First-principles data

crystal & space group & case & theory & remark & result \\
\hline
monoclinic TiZr2N2 & C2/m & - & r2SCAN & - & colour CIELAB (L*) 77; colour CIELAB (a*) 2; colour CIELAB (b*) 1; colour CIELAB (C*) 2 \\
LaSc4Ga5 & P4/mmm & - & r2SCAN & - & mean Bader charge (La) 1.08 e; mean Bader charge (Sc) 1.38 e; mean Bader charge (Ga) -1.32 e \\
tetragonal AlSr2HO3 & I4mm & - & r2SCAN & - & energy above hull 20 meV/atom; cohesive energy 5.24 eV/atom; density 4.61 g/cm³ \\
monoclinic ZrMnTe4 & P2/m & - & r2SCAN+rVV10 & - & states at the Fermi level 0.46 per eV per atom \\
cubic ZnAl2S4 (zinc thioaluminate) & Fd-3m & Fe_{Zn} defect & HSE06 & - & transition level above valence band (+1/0) 0.79 eV; transition level below conduction band (+1/0) 2.64 eV; transition level above valence band (0/-1) 3.01 eV; transition level below conduction band (0/-1) 0.42 eV \\
orthorhombic SnIn2As3 & Imm2 & - & r2SCAN+rVV10 & - & field gradient Vzz (In) -3.96 ×10²¹ V/m²; field gradient's asymmetry (In) 0.28; quadrupole coupling size (In) 73.9 MHz; highest NQR line (In) 12.2 MHz; field gradient Vzz (Sn) -5.04 ×10²¹ V/m²; field gradient's asymmetry (Sn) 0.02 \\
monoclinic La2OC2N4 & C2/c & for T = 300 K & r2SCAN & - & lattice thermal conductivity within one 100 nm grain (a) 2.4 W/(m K); lattice thermal conductivity within one 100 nm grain (b) 2.5 W/(m K); lattice thermal conductivity within one 100 nm grain (c) 2.6 W/(m K) \\
Cu4HfS4 & I-42m & - & r2SCAN & - & electron Frohlich coupling 0.367; electron polaron binding 10 meV; electron polaron mass 0.56 m_e; hole Frohlich coupling 0.757; hole polaron binding 21 meV; hole polaron mass 3.2 m_e \\
NaCe4N5 & C2/m & - & HSE06 & - & sizes of the largest moments within atomic spheres (Ce) 0.88 μB \\
rhombohedral PdRh2RuLa6 & R3 & - & r2SCAN & - & states at the Fermi level 0.53 per eV per atom \\
CaBe2N2 & I4/mcm & - & r2SCAN & - & bulk over shear modulus 1.73; longitudinal sound speed 8.85 km/s; transverse sound speed 5.06 km/s; mean sound speed 5.62 km/s; Debye temperature 765 K; minimum lattice thermal conductivity 2.2 W/(m K) \\
monoclinic In3HoDy2Te6 & C2/m & - & HSE06 & 4f levels left out & calculated band gap 0.17 eV \\